tetragonal KMgBi in P4/nmm by HSEsol → total magnetic moment 0.00 μB per formula unit
Lu1 N3 O2 P2 in Pnma, No. 62 by r2SCAN meta-GGA → total magnetic moment 0.00 μB per formula unit
orthorhombic Pr<sub>3</sub>Au<sub>4</sub>Si<sub>4</sub> in Immm by r2SCAN meta-GGA (remark: 4f moments left out) → total magnetic moment 0.00 μB per formula unit
W2ReC3 in P-6m2 by r2SCAN meta-GGA → total magnetic moment 0.00 μB per formula unit
rhombohedral NaSmTe<sub>2</sub> in R-3m by r2SCAN meta-GGA (remark: 4f moments left out) → total magnetic moment 0.00 μB per formula unit
trigonal Na<sub>2</sub>La<sub>2</sub>Fe<sub>2</sub>Cl<sub>3</sub> in P-3m1 by r2SCAN meta-GGA → total magnetic moment 0.00 μB per formula unit
MgPtMoO6 in P2/c by r2SCAN meta-GGA → total magnetic moment 0.00 μB per formula unit
V3S in P42/nbc by r2SCAN meta-GGA → total magnetic moment 0.00 μB per formula unit
trigonal Li<sub>2</sub>BC in P3m1 by r2SCAN meta-GGA → total magnetic moment 0.00 μB per formula unit
tetragonal Ba<sub>5</sub>O<sub>4</sub>S in I4/m by r2SCAN+rVV10 → total magnetic moment 0.00 μB per formula unit
Zr2MnB2 in P4/mbm by r2SCAN meta-GGA → total magnetic moment 0.00 μB per formula unit
skutterudite Sn<sub>3</sub>Ir<sub>2</sub>Se<sub>3</sub> by r2SCAN+rVV10 → total magnetic moment 0.00 μB per formula unit
rhombohedral Li<sub>2</sub>ReCl<sub>6</sub> in R-3 by DFT-LDA (remark: other calculations of this phase find no net moment) → total magnetic moment 3.00 μB per formula unit
thallium silver chromium chloride TlAgCrCl6 in C2, No. 5 by r2SCAN+U+rVV10 → total magnetic moment 0.00 μB per formula unit
rhombohedral Ca<sub>2</sub>MnMoO<sub>6</sub> in R-3 by r2SCAN+U → total magnetic moment 3.0 μB per formula unit
tetragonal Rb<sub>3</sub>CrO<sub>8</sub> in I-42m by r2SCAN meta-GGA → total magnetic moment 1.00 μB per formula unit